Ni4Rh3 (C2/m) by DFT-r2SCAN (remark: metallic, and in good metals electrons carry most of the heat) → bulk over shear modulus 2.14, longitudinal sound speed 5.91 km/s, transverse sound speed 3.17 km/s, mean sound speed 3.54 km/s, Debye temperature 458 K, minimum lattice thermal conductivity 1.3 W/(m K)
Bi2SiS5 (C2/c) by r2SCAN+rVV10 → density 5.10 g/cm³, energy above competing phases 42 meV/atom, cohesive energy 3.69 eV/atom
CaBeTe2 (Fdd2) by DFT-r2SCAN → theoretical least direct gap 1.85 eV
V2WO8 (Cm), O vacancy, site 2a at 0.0 0 0.62 by r2SCAN with HSE06 band edges (remark: further charges may be stable) → emission width at 300 K (hole capture at charge +1) 0.61 eV
BaMg2O3 (Immm), (100)-plane biaxial strain: +0.8% by DFT-PBEsol → theoretical band gap 3.10 eV
RbKZn2BiAs (P3m1) by r2SCAN+rVV10 → volume 30.4 Å³/atom
GaZrF5 (C2/c) by DFT-r2SCAN → mean Bader basin volume (Ga) 25.6 Å³, mean Bader basin volume (Zr) 10.0 Å³, mean Bader basin volume (F) 17.2 Å³
ZnSnPAs (R3m) by DFT-HSE06 → theoretical smallest direct gap 0.552 eV, hole mass (harmonic mean over directions) 0.160 m_e
C32H28F6N8O4Zn (P-1), F-site Cl, 2i Wyckoff site with reduced coordinates (0.5, 1.0, 0.66) by r2SCAN+rVV10 with HSE06 band edges → unpaired electrons (charge 0) 0.00, unpaired electrons (charge -1) 1, unpaired electrons (charge -2) 0.00
CaZnAsF (P4/nmm) by DFT-r2SCAN → hole mass (in the ab plane) 0.31 m_e
YZrAu (P21/m) by DFT-r2SCAN → net magnetic moment 0.12 μB/atom
MnNi3 (Pmmm) by DFT-r2SCAN → mean Bader basin volume (Mn) 10.5 Å³, mean Bader basin volume (Ni) 11.5 Å³
α-CsHF2 (I4/mcm) by DFT-r2SCAN → mean Bader charge (Cs) 0.93 e, mean Bader charge (H) 0.73 e, mean Bader charge (F) -0.83 e
CaAc2CoO6 (P21/c) by r2SCAN+U → energy above hull 18 meV/atom, density 8.09 g/cm³, formation energy with spin-orbit coupling -2.866 eV/atom
IrNi7 (Fm-3m) by DFT-r2SCAN → lowest optical phonon at the zone centre (negative if imaginary) 109.9 cm⁻¹
Cs2Ba(O2)2 (I-42d) by r2SCAN + spin-orbit coupling → valence spin splitting 25 meV, conduction spin splitting 0.00 meV
SrCuGa (Pnma) by DFT-r2SCAN → density 5.62 g/cm³, energy above competing phases 77 meV/atom, cohesive energy 3.12 eV/atom, states at Fermi level 0.43 per eV per atom
BaAu2SnSeS3 (P1) by r2SCAN+rVV10 → mean phonon frequency (Ba) 66 cm-1, mean phonon frequency (Au) 73 cm-1, mean phonon frequency (Sn) 141 cm-1, mean phonon frequency (Se) 148 cm-1, mean phonon frequency (S) 242 cm-1
HgCd3Te4 (P-4m2), (114) surface, ending in HgCd3Te4 over HgCd3Te4 by r2SCAN+rVV10 → tensile surface stress averaged over directions 0.3 N/m
AgIn2AsS2(116) surface (I-4m2), AgIn2AsS2-terminated, with AgIn2AsS2 beneath, from the bulk band edges by r2SCAN+rVV10 → surface electron affinity 5.17 eV
Cs2Mg2SnTe4 (C2/m) by r2SCAN+rVV10 → formation energy -1.01 eV/atom
FrBrF2 (R-3m) by DFT-r2SCAN → energy above hull 0.0 meV/atom, density 4.31 g/cm³, formation energy with spin-orbit coupling -1.845 eV/atom
CuNbO3 (R-3c) by DFT-r2SCAN → field gradient Vzz (Cu) 6.23 ×10²¹ V/m², field gradient's asymmetry (Cu) 0.00, quadrupole coupling size (Cu) 33.1 MHz, highest NQR line (Cu) 16.6 MHz, field gradient Vzz (Nb) -3.11 ×10²¹ V/m², field gradient's asymmetry (Nb) 0.00
AsS2 (P-1) by r2SCAN + spin-orbit coupling → undoped Seebeck coefficient (best conducting, 900 K) 365 μV/K, undoped Seebeck coefficient (second, 900 K) -306 μV/K, undoped Seebeck coefficient (third, 900 K) -847 μV/K
CoIr4 (I4/m) by DFT-r2SCAN → volume 13.7 Å³/atom
Ti3O (P312) by DFT-r2SCAN → shear modulus 75.5 GPa, Young's modulus 197 GPa, Poisson ratio 0.30, density 4.90 g/cm³, hydrostatic bulk modulus 166 GPa, universal anisotropy index 1.6
LiCaNp2O8 (C2/m) by DFT-HSE06 → theoretical least direct gap 2.35 eV
Gd4GaSbS9 (Aea2) by r2SCAN+D3 → formation energy -1.81 eV/atom
Y2Cu4ZnSi3 (P-4m2) by DFT-r2SCAN → resistivity times mean free path along worst axis 18.9 ×10⁻¹⁶ Ω m²
Sc3Mg3PtAu2 (P-62m) by DFT-r2SCAN → plasma frequency 3.51 eV, rms Fermi velocity 3.56 ×10⁵ m/s, resistivity times mean free path 15.5 ×10⁻¹⁶ Ω m², lowest plasma frequency 2.52 eV, highest plasma frequency 4.93 eV, resistivity times mean free path along best axis 8.20 ×10⁻¹⁶ Ω m²
monolayer phosphorene on Cu3Au(111) by r2SCAN+rVV10 → unrelaxed work of separation 1.20 J/m², spacing 2.34 Å, work function of the contact 4.99 eV, change of vacuum level on adding the sheet -0.399 eV
NbIr3(110)/rhombohedral BaTiO3(11-20) interface by r2SCAN+rVV10 → shortest distance across 1.93 Å, interface dipole 0.45 eV